{"compound": "InSeS", "space_group": "P21/c, monoclinic", "method": "PET-MAD-S 1.6 (machine-learned potential)", "unit-cell volume [Å³]": 316.0, "number of formula units Z": 4, "volume per atom [Å³]": 26.33}